Simulation summary

1. tetragonal Y2RhIn8 (P4/mmm): r2SCAN total spin moment per formula unit 0.00 μB
2. orthorhombic Y6Si2Bi (Immm): r2SCAN total spin moment per formula unit 0.00 μB
3. triclinic Ti7AlO12 (P1): r2SCAN (remark: another spin order may be lower) total spin moment per formula unit 6.99 μB
4. rhombohedral Na2H(OH) (R3m): r2SCAN total spin moment per formula unit 0.00 μB
5. trigonal magnesium metastannate (P-31c): r2SCAN total spin moment per formula unit 0.00 μB
6. tetragonal Na11Mn2I4Cl11 (I-4m2): r2SCAN+U+rVV10 total spin moment per formula unit 0.00 μB
7. orthorhombic SnGe2 (Pmma): r2SCAN total spin moment per formula unit 0.00 μB
8. åkermanite-type Sr2CuSi2O7: r2SCAN total spin moment per formula unit 0.00 μB
9. Co2Pd (P-3m1): PBEsol total spin moment per formula unit 3.71 μB
10. cubic LiMgIrGa (F-43m): r2SCAN total spin moment per formula unit 0.00 μB
11. tetragonal Tc2FeAs (I-4): PBE (remark: another spin order may be lower) total spin moment per formula unit 2.06 μB
12. cubic KCdF3 (Pm-3m): vdW-DF3-opt2 total spin moment per formula unit 0.00 μB
13. tetragonal ScNb4C4N (I4/mmm): PBEsol total spin moment per formula unit 0.00 μB
14. tetragonal UNi2Ge2 (I4/mmm): r2SCAN total spin moment per formula unit 0.00 μB
15. tetragonal Ti2CrPd (P4/mmm): r2SCAN total spin moment per formula unit 0.3 μB
16. tetragonal PrMg2 (I4/mmm): r2SCAN (remark: 4f moments left out) total spin moment per formula unit 0.00 μB
17. orthorhombic NbCoSi (Pnma): PBE total spin moment per formula unit 0.00 μB
18. ZnBe2Te3 (I-4m2): r2SCAN+rVV10 total spin moment per formula unit 0.00 μB
19. B2 MnHg: RPBE total spin moment per formula unit 0.00 μB
20. rhombohedral Ba4Cu3ReO12 (R-3m): r2SCAN (remark: the magnetic order is undecided) total spin moment per formula unit 2.0 μB
21. Rh2VGe (Cmcm): r2SCAN total spin moment per formula unit 0.00 μB
22. CaBe5N4 (I-4): PBE total spin moment per formula unit 0.00 μB
23. trigonal Li4RuRhSi3 (P3m1): r2SCAN total spin moment per formula unit 0.00 μB
24. monoclinic Ce4H(NH2)3N4 (Cm): PBEsol total spin moment per formula unit 0.00 μB
25. orthorhombic Mg2VN3 (Cmc21): r2SCAN total spin moment per formula unit 0.00 μB
26. orthorhombic RbLiNpSe3 (Cmcm): r2SCAN+rVV10 total spin moment per formula unit 0.00 μB
27. rhombohedral Gd3O(CO3)3(OH) (R32): HSE06 (remark: the magnetic order is undecided) total spin moment per formula unit 0.00 μB
28. tetragonal PbSbO2I (I4mm): HSE06+D3 total spin moment per formula unit 0.00 μB
29. VP2O6 (C2/c): r2SCAN+U total spin moment per formula unit 0.00 μB
30. orthorhombic MgHfN2 (Pnma): r2SCAN total spin moment per formula unit 0.00 μB
31. tetragonal Ti4N5 (I4/m): r2SCAN+rVV10 total spin moment per formula unit 0.00 μB
32. FeSI (I212121): r2SCAN+rVV10 total spin moment per formula unit 0.00 μB